Zr<sub>2</sub>Mo<sub>3</sub>Si<sub>4</sub> in P2<sub>1</sub>/c by AM05 -> computed band gap 0.00 eV
Co<sub>2</sub>PdSe<sub>4</sub> in P1, chemically ordered, P1 by HSEsol -> computed band gap 0.00 eV
C13H9N3O4Se in P-1 by HSE06 -> computed band gap 3.08 eV
Na<sub>2</sub>NiPbO<sub>4</sub> in P2/m by r²SCAN -> computed band gap 0.83 eV
Rb<sub>2</sub>SrBeI<sub>4</sub>Br<sub>2</sub> in Cmc2<sub>1</sub> by HSE06 -> computed band gap 5.04 eV
Cd<sub>4</sub>SnSiO<sub>8</sub> in F-43m by DD-r2SCANH -> computed band gap 3.11 eV
boric oxide-I by r2SCAN0 -> computed band gap 9.90 eV; vs experiment: band gap = 9.0 eV (α, hexagonal)
ZnHfO<sub>3</sub> in R-3 by HSE06 -> computed band gap 5.74 eV